| crystal | symmetry | case | measured | method | remark | result |
|---|---|---|---|---|---|---|
| perovskite FeTiO₃ | Pnma, No. 62 | - | FeTiO3 (ilmenite, R-3): density 4.7 g/cm³ (from specific gravity) | r2SCAN+U | - | energy above hull (E_hull) 63 meV atom⁻¹; calculated density 4.97 g cm⁻³ |
| Al₂Se₂S | I4₁md, No. 109 | - | - | r2SCAN+rVV10 | - | energy above hull (E_hull) 64 meV atom⁻¹; cohesive energy per atom 4.21 eV atom⁻¹; calculated density 3.02 g cm⁻³ |
| C₈H₁₂O₄ | P1̄, No. 2 | at 6 GPa | - | r2SCAN+D3(BJ) | - | longest O–neighbour distance in the first coordination sphere 1.216 Å; relative change in volume ΔV/V_0 -16.82 % |
| BaMg₅Pd₂ | Immm, No. 71 | - | - | r2SCAN meta-GGA | - | electron occupation of the 5p subshell per barium atom 6.0; occupied Ba 5p band center relative to the Fermi level -13.88 eV; electron occupation of the 4d subshell per palladium atom 9.7; occupied Pd 4d band center relative to the Fermi level -3.22 eV |
| CsAgCmSe₃ | Cmcm, No. 63 | - | - | r2SCAN+rVV10 | - | EFG tensor eigenvalue V_zz for Cs 5.76 ×10²¹ V/m²; asymmetry parameter of the electric field gradient at Cs 0.06; magnitude of C_Q(Cs) 0.478 MHz; highest Cs NQR frequency 0.102 MHz; EFG tensor eigenvalue V_zz for Ag -3.38 ×10²¹ V/m²; asymmetry parameter of the electric field gradient at Ag 0.21 |
| CdZn₄S₅ | P3m1, No. 156 | S interstitial (Sᵢ), in the growth that favours it most | - | r2SCAN with HSE06 band edges | further charges may be stable | formation energy at the VBM for charge state +2 1.76 eV; formation energy at the VBM for charge state 0 1.76 eV; formation energy at the VBM for charge state -1 4.33 eV; formation energy at the VBM for charge state -2 6.42 eV |
| CrNi5C2N2 | Cm | at 1.5 GPa | - | r2SCAN meta-GGA | - | mean density of states in a window of roughly ±0.2 eV centred on E_F 0.545 states/eV per atom |
| Au3ScO6 | P-1 | Zr on Sc's site, in equilibrium with the phases into which the crystal would decompose | - | r2SCAN with HSE06 band edges | further charges may be stable | formation energy with the Fermi level at midgap 0.74 eV |
| CoNbO₄ | C2/m, No. 12 | - | - | r2SCAN+U | - | rms atomic displacement of cobalt per Cartesian direction at 0 K 0.033 Å; rms atomic displacement of niobium per Cartesian direction at 0 K 0.030 Å; rms atomic displacement of oxygen per Cartesian direction at 0 K 0.053 Å |
| Cu₂Te₃ | C2/m, No. 12 | - | - | HSE06 hybrid DFT | - | calculated E_gap 0.00 eV |
| Mn₂Ge | P6₃/mmc, No. 194 | - | - | r2SCAN meta-GGA | - | calculated E_gap 0.00 eV |
| Y8SnGe3Te4 | R-3m | - | - | r2SCAN+rVV10 | - | absorptive part of the interband relative permittivity at 3 eV 9.1; absorptive part of the interband relative permittivity at 5 eV 9.8 |
| C₁₄H₁₅O₂₂S₄Sc₃ | P1̄, No. 2 | - | - | HSE06 hybrid DFT | - | calculated E_g (direct) 4.60 eV; calculated fundamental gap including spin–orbit effects 4.58 eV |
| Cu₅Au₅Al₂ | C2/m, No. 12 | - | - | r2SCAN meta-GGA | - | absorptive part of the interband relative permittivity at 0.5 eV 135; absorptive part of the interband relative permittivity at 0.75 eV 51; absorptive part of the interband relative permittivity at 1 eV 23; absorptive part of the interband relative permittivity at 1.25 eV 12; absorptive part of the interband relative permittivity at 1.5 eV 7.1; absorptive part of the interband relative permittivity at 2 eV 5.2 |
| YB₁₂(100) on a ZnGa₂Se₄(100) substrate | - | - | - | r2SCAN+rVV10 | - | minimum interfacial distance 2.06 Å; interface dipole potential -1.93 eV |
| Cs3NaNp2Se6 | C2/m | - | - | r2SCAN+rVV10 shifted to the HSE06 gap | - | refractive index along c* at a wavelength of 589 nm 2.30; 589 nm refractive index along an indicatrix axis inclined at 38° to b 2.49; real part of the refractive index at 589 nm with the electric field 38° off the a axis 2.51 |